DFT results

ScPdAl (Pnma) | DFT-r2SCAN | color coordinate L* 80 | CIELAB a* -1 | yellowness (b*) 6 | C* (CIELAB color) 7
cubic YN(100) on a rhombohedral Al$_2$O$_3$(01-12) substrate | r²SCAN+rVV10 with HSE06 band edges | valence band offset ΔE$_v$ (positive if lower in Al$_2$O$_3$) 2.76 eV | conduction band offset ΔE$_c$ (positive if lower in Al$_2$O$_3$) -4.37 eV
Ba8Bi4OF2 (I4/mmm) | HSE06 with spin–orbit coupling | undoped thermopower S at 300 K with relaxation time inversely proportional to the DOS 562 μV K⁻¹ | undoped thermopower S at 600 K with relaxation time inversely proportional to the DOS 253 μV K⁻¹ | undoped thermopower S at 900 K with relaxation time inversely proportional to the DOS 148 μV K⁻¹
ordered Mg$_{0.5}$Cd$_{0.5}$GeP$_2$ (I-4, no. 82), neutral Mg vacancy (V$_{\mathrm{Mg}}$), Mg-rich growth conditions | DFT-r2SCAN | defect formation energy without geometry optimisation 4.56 eV
cesium hexafluorosilicate (Cs$_2$SiF$_6$) (Fm-3m, no. 225) | DFT-PBEsol | static relative permittivity 5
Ca$_6$ZrO$_8$ (Fm-3m, no. 225) | DFT-HSE06 | volume per atom 14 Å^3/atom
Sr$_3$AgHBrF$_3$ (Imm2, no. 44), start: r²SCAN | G0W0@r²SCAN | minimum direct gap from r²SCAN-based G₀W₀ 3.12 eV | direct QP gap minus fundamental QP gap (G_0W_0 from r2SCAN) 0.62 eV
CaCuZn$_2$ (Cmcm, no. 63) | DFT-r2SCAN | ΔE$_f$ -0.2 eV atom⁻¹
MgSc$_2$HfO$_6$ (R-3, no. 148) | DFT (LDA) | computed bandgap energy 4.6 eV
Pt$_2$Te (P6$_3$/mmc, no. 194) | DFT-r2SCAN | lattice constant a 3.909 Å | c-axis lattice parameter 8.869 Å | mass per unit volume 14.65 g/cm^3 | mean nearest-neighbour distance 2.693 Å
Ni$_3$CuAl$_4$ (Im-3m, no. 229), neutral Ni vacancy (V$_{\mathrm{Ni}}$), 32-atom supercell, referenced to the pure elements | MACE-MPA-0 (machine-learned potential) | E$_f$ 1.2 eV
PaIrAl$_5$ (P4/mmm, no. 123) | DFT-r2SCAN | volume per atom 18 Å^3/atom
MgFeCr4O8 (Cm) | r²SCAN+U and HSE06 | elastic modulus c$_{44}$ 63.1 GPa | elastic modulus c$_{55}$ 67.5 GPa | elastic modulus c$_{66}$ 72.6 GPa | elastic modulus c$_{15}$ -12.7 GPa | elastic modulus c$_{25}$ 22.0 GPa | elastic modulus c$_{35}$ 9.5 GPa
Ba$_3$LaO$_4$(110) surface (Pmn2$_1$, no. 31), film thickness 11.5 Å | DFT (LDA) | computed bandgap energy 0.0 eV
SrCu2Au3 (P6/mmm) | DFT-r2SCAN (remark: metallic, and in good metals electrons carry most of the heat) | ratio of bulk to shear moduli (K/G) 3.21 | longitudinal wave velocity 3.48 km s⁻¹ | transverse sound velocity 1.63 km s⁻¹ | Debye sound velocity v$_D$ 1.84 km s⁻¹ | Θ$_D$ 204 K | glass limit of κ$_{lat}$ 0.52 W m-1 K-1
C$_{13}$H$_{10}$BrN$_3$ (P2$_1$, no. 4) | r²SCAN+rVV10 | electron effective mass 11.00 m0
Co$_3$Ni (P6$_3$/mmc, no. 194), P = 8 GPa | CHGNet 0.3.0 (machine-learned potential) | H − H(P-6m2) 9.08 meV per atom
ordered AlAs$_{0.5}$Sb$_{0.5}$ (P3m1, no. 156) | DFT (LDA) | electron effective mass 0.11 m0
MnIn$_2$O$_4$ (Fd-3m, no. 227) | r²SCAN+U | net magnetic moment μ 0.0 Bohr magnetons per atom
NaPrTe2 (Fd-3m), Na vacancy, in the growth that favours it most | r²SCAN+rVV10 with HSE06 band edges (remark: further charges may be stable) | E$_f$(q = +1, E$_F$ = E$_{VBM}$) 1.71 eV | E$_f$(q = 0, E$_F$ = E$_{VBM}$) 1.55 eV | E$_f$(q = -1, E$_F$ = E$_{VBM}$) 1.60 eV
Zr5C4N (Immm) | PET-OMat-S (machine-learned potential) | bulk elastic modulus 218 GPa
C$_3$H$_5$AuClN (P2$_1$/m, no. 11) | HSE06+D3 | computed E$_g$ (direct) 5.041 eV
ordered LiHgP$_{0.5}$Sb$_{0.5}$ (R3m, no. 160), cell parameters taken from Li$_2$Cd$_2$PSb | DFT (LDA) | average DOS within approximately ±0.2 eV of the Fermi level 0.086 states/eV per atom
LiSiBO$_4$ (I-4, no. 82) | DFT-HSE06 | K$_{HSE06}$ 102 GPa | shear modulus calculated with the HSE06 hybrid functional 78 GPa | HSE06 Young's modulus 186 GPa
calcium gluconate (C$_{12}$H$_{22}$CaO$_{14}$) (C2, no. 5) | r²SCAN+rVV10 and r²SCAN | Raman shift Δν̃ of the most intense peak 3060 cm-1 | area percentage of the strongest Raman peak 11 | scattering efficiency of the most intense Raman band 52 ×10⁻⁹ per cm per sr | sum of the scattering efficiencies of all Raman lines 460 ×10⁻⁹ per cm per sr | ⟨ε$_∞$⟩ 2.51
MgSi (P2$_1$/m, no. 11) | DFT-r2SCAN | rigidity modulus 36.3 GPa | elastic modulus (E) 91.8 GPa | ν 0.27 | mass per unit volume 2.30 g/cm^3 | K 63.9 GPa | elastic anisotropy index Aᵁ 0.33
Cs$_2$Na$_2$CdP$_2$ (R-3m, no. 166) | PET-MAD-S 1.6 (machine-learned potential) | lowest q = 0 optical phonon frequency ν$_{opt}$ (minus sign if imaginary) 34.86 cm-1
Fe$_4$RhAu (F-43m, no. 216) | r²SCAN with spin–orbit coupling | orbital magnetic moment of iron with spins along the a axis 0.038 Bohr magnetons | orbital magnetic moment of rhodium with spins along the a axis 0.029 Bohr magnetons | orbital magnetic moment of gold with spins along the a axis 0.049 Bohr magnetons
BaNiGa$_3$ (I4mm, no. 107) | DFT-r2SCAN | DOS at the Fermi level 0.55 per eV per atom
monoclinic HfO2 (P21/c), Al on Hf's site next to Sr on Hf's site | DFT-HSE06 (remark: the host may rearrange around Al_Hf–Sr_Hf(-1); the host may rearrange around Sr_Hf(0)) | association energy (positive if bound) for (Al$_{\mathrm{Hf}}$-Sr$_{\mathrm{Hf}}$)[-] formed from Al$_{\mathrm{Hf}}$[-] + Sr$_{\mathrm{Hf}}$[0] 1.79 eV
Fr$_2$YbAgCl$_6$ (Fm-3m, no. 225) | r²SCAN+rVV10 shifted to the HSE06 gap | α at 589 nm (direct transitions only) 0.00 per μm | theoretical maximum power conversion efficiency of a 0.5 μm thick solar cell from direct absorption 9.4 %
FeRuO$_4$ (I4$_1$md, no. 109) | DFT-r2SCAN | mean Fe spin magnetic moment including the spin polarization it induces 4.48 Bohr magnetons | mean Ru spin magnetic moment including the spin polarization it induces 2.34 Bohr magnetons